DFT results

Al2Ga3P3S3 in Pmm2 was studied in r2SCAN meta-GGA, where its largest Pockels coefficient equals 1.93 pm/V, its largest n3r equals 33.7 pm/V and its largest n3r over the permittivity along the field equals 3.51 pm/V.